DFT results

tetragonal Mo₂FeB₂ (P4/mbm) by PBEsol+DMFT at 600 K with a fixed double counting => DMFT magnetic-ion character of the band-edge states (lesser of the two edge values, 0 if there is no gap or a broad band defines it) 0.00 %